First-principles data

We ran BSE on r²SCAN on CaPtO₃ (Cmcm) (element: O, site: O1) and found that its BSE core-exciton binding energy of the first O K-edge peak is 0.8 eV and its linear dichroism in O K-edge XAS is 6.07 Mb.